First-principles data

| Formula | Space group | Theory | Hole effective mass in the ab plane [m_0] | m*_h,∥c [m_0] |
|---|---|---|---|---|
| Cd₂GeSe₄ | I-42m | r2SCAN+rVV10 | 1.4 | 0.77 |